Computed values

With r2SCAN+U, we obtain for the random-alloy phase of Y2Mo0.5Mn1.5O7 [Fd-3m] a mean nearest neighbour distances (Mo–O) of 1.96 Å and a mean nearest neighbour distances (Mn–O) of 1.95 Å.
With r2SCAN+rVV10, we obtain for CaSc2Te4 [P2/m] a rms displacement at 298 K (Ca, a) of 0.118 Å, a rms displacement at 298 K (Ca, b) of 0.105 Å, a rms displacement at 298 K (Ca, c) of 0.103 Å, a rms displacement at 298 K (Sc, a) of 0.101 Å, a rms displacement at 298 K (Sc, b) of 0.099 Å and a rms displacement at 298 K (Sc, c) of 0.109 Å.
With r²SCAN, we obtain for GaAl2B2Sb5 [R3m] (under uniaxial strain of -1% in the [0001] direction) a lowest optical phonon at the zone centre (negative if imaginary) of 39.42 cm⁻¹.
Calculations on CaScNi2P2 [P-3m1] with r²SCAN (remark: metallic, and in good metals electrons carry most of the heat) yield a bulk over shear modulus of 1.96, a longitudinal sound speed of 6.54 km/s, a transverse sound speed of 3.60 km/s, a mean sound speed of 4.02 km/s, a Debye temperature of 473 K and a minimum lattice thermal conductivity of 1.2 W/(m K).